According to PET-MAD-S 1.6 (machine-learned potential), tetragonal Pb4SSe2Te (P4/mmm, #123) has a unit-cell volume of 242.8 Å³, a number of atoms in the cell of 8 and a volume per atom of 30.36 Å³.

At the r²SCAN level, rhombohedral aluminium sulfide (R-3, #148) shows a conventional cell volume (hexagonal axes) of 530.3 Å³ and a number of formula units Z of 6.